Calculated properties

Mg2NiSn2 [C2/m] | DFT (r2SCAN) | states at the Fermi level per eV per atom of its element (Ni 3d) 0.46 | states at the Fermi level per eV per atom of its element (Sn 5s) 0.042 | states at the Fermi level per eV per atom of its element (Sn 5p) 0.48
Ni7Al3 [C2/m] | DFT (r2SCAN) | formation energy -0.5 eV per atom
Ba8Bi4OF2 [I4/mmm] | r2SCAN+rVV10 | hole mass (in the ab plane) 0.25 m_e | hole mass (along c) 5.6 m_e
LaIr6Ge3Si [P-6m2] | DFT (r2SCAN) (remark: metallic, and in good metals electrons carry most of the heat) | bulk over shear modulus 2.18 | longitudinal sound speed 5.03 km/s | transverse sound speed 2.68 km/s | mean sound speed 3.00 km/s | Debye temperature 356 K | minimum lattice thermal conductivity 0.92 W/(m K)